Calculated properties

According to DFT (r2SCAN), Fe₇Mn₂ in P-3m1, trigonal has an energy above the ground-state hull of 104 meV per atom, a crystal binding energy relative to isolated atoms of 4.24 eV per atom, a total DOS at the Fermi energy of 0.77 per eV per atom, an unenhanced Sommerfeld coefficient γ of 16.47 mJ/(mol K²) and a crystal density of 7.39 g/cm3. At the DFT (r2SCAN) level, SrGeN in P4/nmm shows an energy above the ground-state hull of 56 meV per atom, a crystal binding energy relative to isolated atoms of 4.17 eV per atom, a total DOS at the Fermi energy of 0.20 per eV per atom, an unenhanced Sommerfeld coefficient γ of 1.44 mJ/(mol K²) and a crystal density of 5.19 g/cm3. According to DFT (r2SCAN), Fe₄RhZr in F-43m, cubic has an energy above the ground-state hull of 95 meV per atom, a crystal binding energy relative to isolated atoms of 5.16 eV per atom, a total DOS at the Fermi energy of 0.74 per eV per atom, an unenhanced Sommerfeld coefficient γ of 10.50 mJ/(mol K²) and a crystal density of 8.41 g/cm3. According to DFT (r2SCAN), Ru₂Sn₂Zn₃ in Pnma, orthorhombic has an energy above the ground-state hull of 0.0 meV per atom, a crystal binding energy relative to isolated atoms of 3.55 eV per atom, a total DOS at the Fermi energy of 0.26 per eV per atom, an unenhanced Sommerfeld coefficient γ of 4.34 mJ/(mol K²), a crystal density of 9.03 g/cm3 and a formation energy per atom including spin-orbit coupling of -0.184 eV per atom. According to DFT (r2SCAN), IrRh₅ in Cmmm, orthorhombic has an energy above the ground-state hull of 4 meV per atom, a crystal binding energy relative to isolated atoms of 5.73 eV per atom, a total DOS at the Fermi energy of 1.12 per eV per atom, an unenhanced Sommerfeld coefficient γ of 15.90 mJ/(mol K²), a crystal density of 14.18 g/cm3 and a formation energy per atom including spin-orbit coupling of -0.019 eV per atom. According to r2SCAN+rVV10, NiSb₄Y₂ in P-4m2, tetragonal has an energy above the ground-state hull of 33 meV per atom, a crystal binding energy relative to isolated atoms of 4.40 eV per atom, a total DOS at the Fermi energy of 0.41 per eV per atom, an unenhanced Sommerfeld coefficient γ of 6.79 mJ/(mol K²), a crystal density of 6.97 g/cm3 and a formation energy per atom including spin-orbit coupling of -0.860 eV per atom. At the DFT (r2SCAN) level, Ce2NpZrN4 in P2/m shows an energy above the ground-state hull of 5 meV per atom, a crystal binding energy relative to isolated atoms of 6.39 eV per atom, a total DOS at the Fermi energy of 0.72 per eV per atom, an unenhanced Sommerfeld coefficient γ of 13.60 mJ/(mol K²), a crystal density of 9.39 g/cm3 and a formation energy per atom including spin-orbit coupling of -1.751 eV per atom. At the r2SCAN+rVV10 level, K2CePu2S6 in C2/m shows an energy above the ground-state hull of 28 meV per atom, a crystal binding energy relative to isolated atoms of 4.89 eV per atom, a total DOS at the Fermi energy of 0.89 per eV per atom, an unenhanced Sommerfeld coefficient γ of 23.1 mJ/(mol K²), a crystal density of 4.67 g/cm3 and a formation energy per atom including spin-orbit coupling of -1.975 eV per atom. At the r2SCAN+U level, Sr3Fe2PtO9 in P-3m1 shows an energy above the ground-state hull of 24 meV per atom, a total DOS at the Fermi energy of 0.36 per eV per atom, an unenhanced Sommerfeld coefficient γ of 12.8 mJ/(mol K²), a crystal density of 6.60 g/cm3 and a formation energy per atom including spin-orbit coupling of -2.085 eV per atom. According to DFT (r2SCAN), AuLa₂Si in Amm2, orthorhombic has an energy above the ground-state hull of 36 meV per atom, a crystal binding energy relative to isolated atoms of 4.81 eV per atom, a total DOS at the Fermi energy of 0.84 per eV per atom, an unenhanced Sommerfeld coefficient γ of 7.88 mJ/(mol K²), a crystal density of 7.64 g/cm3 and a formation energy per atom including spin-orbit coupling of -0.837 eV per atom. According to DFT (r2SCAN), V4Mn2Zn3C3 in C2/c has an energy above the ground-state hull of 120 meV per atom, a crystal binding energy relative to isolated atoms of 4.68 eV per atom, a total DOS at the Fermi energy of 0.52 per eV per atom, an unenhanced Sommerfeld coefficient γ of 14.8 mJ/(mol K²) and a crystal density of 6.45 g/cm3. According to DFT (r2SCAN), HfIr₂Zn in P4/mmm, tetragonal has an energy above the ground-state hull of 17 meV per atom, a crystal binding energy relative to isolated atoms of 6.31 eV per atom, a total DOS at the Fermi energy of 0.20 per eV per atom, an unenhanced Sommerfeld coefficient γ of 1.84 mJ/(mol K²), a crystal density of 17.04 g/cm3 and a formation energy per atom including spin-orbit coupling of -0.774 eV per atom. According to DFT (r2SCAN), ScCr2C2 in Fddd has an energy above the ground-state hull of 73 meV per atom, a crystal binding energy relative to isolated atoms of 5.48 eV per atom, a total DOS at the Fermi energy of 0.40 per eV per atom, an unenhanced Sommerfeld coefficient γ of 4.75 mJ/(mol K²) and a crystal density of 5.16 g/cm3. According to DFT (r2SCAN), GePt₆Y in P4/mmm, tetragonal has an energy above the ground-state hull of 107 meV per atom, a crystal binding energy relative to isolated atoms of 5.89 eV per atom, a total DOS at the Fermi energy of 0.47 per eV per atom, an unenhanced Sommerfeld coefficient γ of 8.96 mJ/(mol K²), a crystal density of 17.06 g/cm3 and a formation energy per atom including spin-orbit coupling of -0.589 eV per atom. At the DFT (r2SCAN) level, Ti5Co4Ni in P4/mmm shows an energy above the ground-state hull of 18 meV per atom, a crystal binding energy relative to isolated atoms of 5.09 eV per atom, a total DOS at the Fermi energy of 0.71 per eV per atom, an unenhanced Sommerfeld coefficient γ of 16.7 mJ/(mol K²) and a crystal density of 6.64 g/cm3. At the DFT (r2SCAN) level, Ti5Ge2Si2 in Cmce shows an energy above the ground-state hull of 25 meV per atom, a crystal binding energy relative to isolated atoms of 5.26 eV per atom, a total DOS at the Fermi energy of 0.67 per eV per atom, an unenhanced Sommerfeld coefficient γ of 14.13 mJ/(mol K²) and a crystal density of 5.13 g/cm3. At the DFT (r2SCAN) level, Ag₆Sc₂Y in C2/m, monoclinic shows an energy above the ground-state hull of 83 meV per atom, a crystal binding energy relative to isolated atoms of 3.48 eV per atom, a total DOS at the Fermi energy of 0.45 per eV per atom, an unenhanced Sommerfeld coefficient γ of 9.63 mJ/(mol K²) and a crystal density of 7.76 g/cm3. At the r2SCAN+rVV10 level, La₃NPSb in P2₁/m, monoclinic shows an energy above the ground-state hull of 108 meV per atom, a crystal binding energy relative to isolated atoms of 5.54 eV per atom, a total DOS at the Fermi energy of 0.014 per eV per atom, an unenhanced Sommerfeld coefficient γ of 0.18 mJ/(mol K²), a crystal density of 5.35 g/cm3 and a formation energy per atom including spin-orbit coupling of -1.573 eV per atom. At the DFT (r2SCAN) level, SrAgZn11 in C2/m shows an energy above the ground-state hull of 88 meV per atom, a crystal binding energy relative to isolated atoms of 1.73 eV per atom, a total DOS at the Fermi energy of 0.33 per eV per atom, an unenhanced Sommerfeld coefficient γ of 10.0 mJ/(mol K²) and a crystal density of 7.18 g/cm3. According to DFT (r2SCAN), Mo₂Ta in I4/mmm, tetragonal has an energy above the ground-state hull of 0.0 meV per atom, a crystal binding energy relative to isolated atoms of 6.59 eV per atom, a total DOS at the Fermi energy of 0.37 per eV per atom, an unenhanced Sommerfeld coefficient γ of 2.61 mJ/(mol K²), a crystal density of 12.64 g/cm3 and a formation energy per atom including spin-orbit coupling of -0.187 eV per atom. At the DFT (r2SCAN) level, AlMg₃Pd₂Y₃ in P-62m, hexagonal shows an energy above the ground-state hull of 59 meV per atom, a crystal binding energy relative to isolated atoms of 3.77 eV per atom, a total DOS at the Fermi energy of 0.79 per eV per atom, an unenhanced Sommerfeld coefficient γ of 16.74 mJ/(mol K²) and a crystal density of 4.78 g/cm3. At the DFT (r2SCAN) level, Cu₂RuZn₅ in I4/mmm, tetragonal shows an energy above the ground-state hull of 6 meV per atom, a crystal binding energy relative to isolated atoms of 2.82 eV per atom, a total DOS at the Fermi energy of 0.31 per eV per atom, an unenhanced Sommerfeld coefficient γ of 5.76 mJ/(mol K²) and a crystal density of 8.91 g/cm3. At the DFT (r2SCAN) level, GeMn₅V₆ in Immm, orthorhombic shows an energy above the ground-state hull of 39 meV per atom, a crystal binding energy relative to isolated atoms of 4.23 eV per atom, a total DOS at the Fermi energy of 0.69 per eV per atom, an unenhanced Sommerfeld coefficient γ of 19.6 mJ/(mol K²) and a crystal density of 6.62 g/cm3. According to DFT (r2SCAN), GaNi₆Te₂ in I4mm, tetragonal has an energy above the ground-state hull of 52 meV per atom, a crystal binding energy relative to isolated atoms of 4.12 eV per atom, a total DOS at the Fermi energy of 0.52 per eV per atom, an unenhanced Sommerfeld coefficient γ of 11.07 mJ/(mol K²), a crystal density of 8.68 g/cm3 and a formation energy per atom including spin-orbit coupling of -0.192 eV per atom.